First-principles data

| crystal | space group | method | density of states within about 0.2 eV of the Fermi energy [states/eV per atom] | spin polarisation in the vicinity of the Fermi level [%] | maximum local spin moment [μ_B] |
|---|---|---|---|---|---|
| PdFe2Te4 | C2/m | DFT (r2SCAN) | 0.616 | 2.93 | 2.798 |